With GGA-PBEsol, we obtain for tetragonal PdCo2 (I4/mmm, No. 139) a net magnetic moment of 3.71 μB/formula unit. Calculations on trigonal Re2WC (P3m1, No. 156) with r²SCAN yield a total magnetic moment of 0.00 μB per formula unit. Calculations on orthorhombic Be4Au3Pd2Rh (Amm2, No. 38) with r²SCAN yield a magnetic moment per formula unit of 0.00 μB. With GGA-PBE, we obtain for Y4Ir3 (I-43d) a total spin moment of 0.00 μB per formula unit. Calculations on monoclinic IrInO4 (P2/c, No. 13) with r²SCAN yield a magnetic moment per formula unit of 0.00 μB. Calculations on tetragonal cesium tetrafluoromanganate(II) (Cs2MnF4) (I4/mmm, No. 139) with r2SCAN+U yield a magnetic moment per formula unit of 0.00 μB. With r2SCAN+U, we obtain for trigonal PdFeKF6 (P312, No. 149) (remark: the magnetic order is undecided) a magnetic moment of 3.00 μB/formula unit. Calculations on rhombohedral Pb2CaAs2 (R-3m, No. 166) with rev-vdW-DF2 yield a net magnetic moment of 0.00 μB per formula unit. Calculations on monoclinic GaAlP2O8 (C2, No. 5) with HSE06+D3 yield a magnetic moment of 0.00 μB/formula unit. Calculations on monoclinic TiSc5B8O2 (P2/m, No. 10) with r²SCAN yield a net magnetic moment of 0.00 μB per formula unit. Calculations on tetragonal HgCuAgI4 (I-4, No. 82) with r²SCAN yield a total spin moment of 0.00 μB per formula unit. With r²SCAN, we obtain for rhombohedral NiCa3O4 (R-3c, No. 167) (remark: another spin order may be lower) a total spin moment of 2.0 μB/formula unit. With vdW-DF-cx, we obtain for BaMnBi2O8 (C2/m) (remark: another spin order may be lower) a total spin moment per formula unit of 2.94 μB. With r²SCAN, we obtain for monoclinic Nb2MnCd2O8 (C2/c, No. 15) a net magnetic moment of 0.00 μB/formula unit. With r²SCAN, we obtain for Sr5Nb2O10 (C2221) a net magnetic moment of 0.00 μB per formula unit. Calculations on orthorhombic PtW (Pmma, No. 51) with r²SCAN yield a magnetic moment of 0.00 μB per formula unit.